With r2SCAN meta-GGA, we obtain for Sc5CN4 [I4/m, tetragonal] a surface energy of the most stable facet and termination of 0.89 J/m² and a work function Φ for the most stable facet and termination of 3.63 eV.
With r2SCAN meta-GGA, we obtain for Ti4CN3 [R-3m, rhombohedral] a surface energy of the most stable facet and termination of 1.57 J/m² and a work function Φ for the most stable facet and termination of 3.04 eV.
Calculations on VMoSi4 [P2, monoclinic] with r2SCAN meta-GGA yield a surface energy of the most stable facet and termination of 2.05 J/m² and a work function Φ for the most stable facet and termination of 4.74 eV.